DFT (r2SCAN) gives Ca2Rh2Sb in C2/c a magnetic moment of 0.00 μB/formula unit.

RPBE gives CuAu-I-type MnPt (remark: in its own antiferromagnetic order) a magnetic moment of 0.00 μB/formula unit.

r²SCAN+rVV10 predicts that BaPdGe₃ in I4mm has a magnetic moment of 0.00 μB/formula unit.

DFT (r2SCAN) predicts that LuZrSb in I4/mmm has a magnetic moment of 0.1 μB/formula unit.

DFT (r2SCAN) predicts that CaAl₂Sn₂ in P3̄m1 has a magnetic moment of 0.00 μB/formula unit.

PBE+U predicts that MnCoF₄ in P4̄m2 has a magnetic moment of 0.00 μB/formula unit.

DFT (r2SCAN) predicts that Ti₂WO₆ in P3̄1m has a magnetic moment of 2.00 μB/formula unit.

r²SCAN+rVV10 predicts that wurtzite AlSb in P63mc has a magnetic moment of 0.00 μB/formula unit.

DFT (r2SCAN) predicts that LaCrTeO6 in P-31c has a magnetic moment of 0.00 μB/formula unit.

RPBE predicts that CuAl2-type Fe₂B has a magnetic moment of 3.9 μB/formula unit.

r²SCAN+rVV10 gives Cr2SnBi4 in P-1 a magnetic moment of 0.05 μB/formula unit.

optB86b-vdW gives BaMg₂Si₂ in I4/mmm a magnetic moment of 0.00 μB/formula unit.